Q: What does optB88-vdW give for PdRhV6 in Pm-3?
A: The unit cell volume (Z = 1) is 109.1 Å³.

Q: What does r²SCAN give for LaAsP4 in P21/m?
A: The unit cell volume is 276.8 Å³ and the number of atoms in the cell is 12.

Task: estimate the r²SCAN result for La4GeZrO10 in Amm2.
Answer: unit cell volume (Z = 2) 540.8 Å³

Q: What does GFN1-xTB (tight binding) give for AlGa5N6 in Cm?
A: The unit cell volume (24 atoms) is 308.4 Å³.

Q: What does r²SCAN give for InAuLu in P-62m?
A: The unit cell volume is 196.0 Å³ and the number of formula units Z is 3.

Q: What does HSE give for alpha-MoO3 (remark: it relaxed far from the starting structure)?
A: The unit cell volume (Z = 4) is 233.6 Å³.

Task: estimate the r²SCAN result for In2IrMgBa in P4/mmm.
Answer: unit cell volume (Z = 1) 137.6 Å³ and volume per atom 27.51 Å³

Q: What does PBEsol+SOC give for cubic CsHgCl3 in Pm-3m?
A: The unit cell volume is 145.6 Å³ and the number of atoms in the cell is 5.